DFT results

VB2O4 (C2/c) was studied in r²SCAN+U, where its net magnetization equals 0.00 μB per atom. Pt2Rh3O6 (P-3m1) was studied in r²SCAN+D4 (remark: the magnetic order is undecided), where its net magnetization equals 0.00 μB per atom. Within r²SCAN, RhSbSe (Pca2<sub>1</sub>, orthorhombic) is found to have a net magnetization of 0.00 μB per atom. Within r²SCAN+rVV10, Hf<sub>2</sub>SiAs<sub>3</sub> (P-4m2, tetragonal) is found to have a net magnetization of 0.00 μB per atom. C<sub>2</sub>H<sub>16</sub>N<sub>4</sub>O<sub>18</sub>P<sub>2</sub>U<sub>2</sub> (P-1, triclinic) was studied in r²SCAN+rVV10, where its net magnetization equals 0.00 μB per atom. Within r²SCAN, Ba<sub>3</sub>HfNb<sub>4</sub>O<sub>15</sub> (P4bm, tetragonal) is found to have a net magnetization of 0.00 μB per atom. Within r²SCAN, Fe<sub>2</sub>PtAl (F-43m, cubic) is found to have a net magnetization of 1.33 μB per atom. CrAsTe4 (P2/m) was studied in r²SCAN+rVV10, where its net magnetization equals 0.00 μB per atom.